Calculated properties

Compound & Symmetry & Functional & Result \\
\hline
Ag1 Pa1 S4 Sc1 & Imma & r2SCAN shifted to the HSE06 gap & n(0) 2.49; high-frequency relative permittivity 6.18; real refractive index (589 nm) 2.49; static electronic birefringence 0.085; Δn(589 nm) 0.282; photon energy hν at the 1 per micron onset of direct absorption 1.61 eV \\
C17H15N3O3 & Cc & r2SCAN+rVV10 shifted to the HSE06 gap & n(0) 1.83; high-frequency relative permittivity 3.34; real refractive index (589 nm) 1.90; static electronic birefringence 0.223; Δn(589 nm) 0.293; Abbe number 12 \\
Au4 Hf3 Sn4 & I$\bar{4}$2m & r2SCAN shifted to the HSE06 gap & n(0) 4.28; high-frequency relative permittivity 18.3; real refractive index (589 nm) 5.80; static electronic birefringence 0.028; Δn(589 nm) 0.443; photon energy hν at the 1 per micron onset of direct absorption 1.32 eV \\
Zn(H2SO4)2(HSO4)2 & P21/c & r2SCAN+rVV10 shifted to the HSE06 gap & n(0) 1.58; high-frequency relative permittivity 2.48; real refractive index (589 nm) 1.59; static electronic birefringence 0.057; Δn(589 nm) 0.058; Abbe number 87 \\
C$_{12}$H$_{8}$Br$_{2}$GeN$_{2}$ & C2/c & r2SCAN+rVV10 shifted to the HSE06 gap & n(0) 2.07; high-frequency relative permittivity 4.27; real refractive index (589 nm) 2.22; static electronic birefringence 0.338; Δn(589 nm) 0.362; photon energy hν at the 1 per micron onset of direct absorption 2.37 eV \\
N2 O2 Si2 Yb1 & P1 & r2SCAN shifted to the HSE06 gap & n(0) 1.93; high-frequency relative permittivity 3.73; real refractive index (589 nm) 2.03; static electronic birefringence 0.063; Δn(589 nm) 0.110; photon energy hν at the 1 per micron onset of direct absorption 2.34 eV \\
Cd2 Mg1 Np1 O6 & P2$_{1}$/c & r2SCAN shifted to the HSE06 gap & n(0) 2.12; high-frequency relative permittivity 4.49; real refractive index (589 nm) 2.18; static electronic birefringence 0.041; Δn(589 nm) 0.043; Abbe number 25 \\
Ag1 Cs1 H2 & I$\bar{4}$2d & r2SCAN shifted to the HSE06 gap & n(0) 2.13; high-frequency relative permittivity 4.54; real refractive index (589 nm) 2.25; static electronic birefringence 0.001; Δn(589 nm) 0.001; Abbe number 13 \\
tetragonal trithallium lead pentabromide & - & r2SCAN shifted to the HSE06 gap + spin-orbit coupling & n(0) 2.37; high-frequency relative permittivity 5.63; real refractive index (589 nm) 2.55; static electronic birefringence 0.020; Δn(589 nm) 0.030; Abbe number 9.2 \\
C$_{10}$H$_{17}$NO$_{5}$S & C2 & r2SCAN+rVV10 shifted to the HSE06 gap & n(0) 1.66; high-frequency relative permittivity 2.75; real refractive index (589 nm) 1.68; static electronic birefringence 0.127; Δn(589 nm) 0.143; Abbe number 36 \\
Br4 K1 V1 & P$\bar{1}$ & r2SCAN+U+rVV10 shifted to the HSE06 gap & n(0) 1.96; high-frequency relative permittivity 3.82; real refractive index (589 nm) 2.08; static electronic birefringence 0.191; Δn(589 nm) 0.303; photon energy hν at the 1 per micron onset of direct absorption 2.47 eV \\
Br1 I1 K1 & I4/mmm & r2SCAN shifted to the HSE06 gap + spin-orbit coupling & n(0) 2.06; high-frequency relative permittivity 4.23; real refractive index (589 nm) 2.30; static electronic birefringence 1.020; Δn(589 nm) 1.498; photon energy hν at the 1 per micron onset of direct absorption 2.78 eV \\
Cu3 I1 Se1 & P1 & r2SCAN+rVV10 shifted to the HSE06 gap & n(0) 2.83; high-frequency relative permittivity 7.99; real refractive index (589 nm) 3.07; static electronic birefringence 0.247; Δn(589 nm) 0.535; photon energy hν at the 1 per micron onset of direct absorption 1.31 eV \\
KSr2YBr8 & P2/m & r2SCAN+rVV10 shifted to the HSE06 gap & n(0) 1.73; high-frequency relative permittivity 3.01; real refractive index (589 nm) 1.77; static electronic birefringence 0.027; Δn(589 nm) 0.029; Abbe number 32 \\
Ca1 O6 W1 Zr1 & P$\bar{3}$1c & r2SCAN shifted to the HSE06 gap & n(0) 2.05; high-frequency relative permittivity 4.18; real refractive index (589 nm) 2.10; static electronic birefringence 0.144; Δn(589 nm) 0.157; Abbe number 27 \\
Br4 K1 Rb1 Tl2 & P2/m & r2SCAN+rVV10 shifted to the HSE06 gap & n(0) 1.87; high-frequency relative permittivity 3.50; real refractive index (589 nm) 1.93; static electronic birefringence 0.001; Δn(589 nm) 0.001; Abbe number 22 \\